Computed values

With MACE-MPA-0 (machine-learned potential), we obtain for NiSbAs (Pmn21) a conventional cell volume of 113.5 Å³ and a number of formula units Z of 2.
With r²SCAN, we obtain for PbSi3C2Ge2 (Pm) a conventional cell volume (Z = 1) of 137.5 Å³.
Calculations on ScInTiO5 (Pnma) with HSE yield a conventional cell volume (32 atoms) of 369.6 Å³ and a volume per atom of 11.55 Å³.
With MACE-MPA-0 (machine-learned potential), we obtain for Al4Co4Ni4CuAg3 (Immm) a conventional cell volume (Z = 2) of 409.3 Å³.
With PET-MAD-S 1.6 (machine-learned potential), we obtain for TiNb4 (C2/m) a conventional cell volume of 180.2 Å³ and a number of atoms in the cell of 10.
Calculations on Ba2Sc2O5 (P4/mmm) with r²SCAN yield a conventional cell volume (Z = 1) of 141.2 Å³.
Calculations on K4Na2Ni2O5 (P42/mnm) with PBE+U yield a conventional cell volume of 470.3 Å³ and a number of atoms in the cell of 26.
Calculations on blue bronze K3Mo10O30 with BEEF-vdW yield a conventional cell volume of 1300 Å³, a number of formula units Z of 2 and a volume per atom of 15.12 Å³.
Calculations on MgSi (P-1) with r²SCAN yield a conventional cell volume (12 atoms) of 225.2 Å³ and a volume per atom of 18.77 Å³.
Calculations on K2Ba2OTe2 (I4/mmm) with r2SCAN+rVV10 yield a conventional cell volume of 497.8 Å³ and a number of atoms in the cell of 14.
With GGA-PBEsol, we obtain for Mg6TeS4Se (Cm) a conventional cell volume of 591.2 Å³, a number of formula units Z of 2 and a volume per atom of 24.63 Å³.
With r2SCAN+U+rVV10, we obtain for Mn(OH)Br (C2/m) a conventional cell volume of 247.8 Å³ and a number of formula units Z of 4.